First-principles data

Cs1 Se4 Tl1 Y2 (P-6m2) by DFT-LDA → unit cell volume 227.8 Å³, number of atoms in the cell 8
hexagonal ZrO (P-62m) by PET-OMat-S (machine-learned potential) → unit cell volume 77.13 Å³, number of formula units Z 3
O2 Si1 (Pna2_1) by DFT (PBEsol) → unit cell volume 180.7 Å³, number of formula units Z 4
Cr3C2 (Cmcm) by r2SCAN meta-GGA → unit cell volume 176.3 Å³, number of atoms in the cell 20
Ag1 As1 Mg1 O4 (Cmcm) by r2SCAN+D3(BJ)-ATM → unit cell volume 334.0 Å³, number of formula units Z 4
Bi1 S2 (C2/m) by r2SCAN meta-GGA → unit cell volume (24 atoms) 599.4 Å³
Cu1 Hf2 Pt1 Zr2 (P4/mmm) by r2SCAN meta-GGA → unit cell volume 116.0 Å³, number of formula units Z 1, volume per atom 19.34 Å³
Gd1 Pd1 (Cmcm) by BLYP → unit cell volume 195.8 Å³, number of formula units Z 4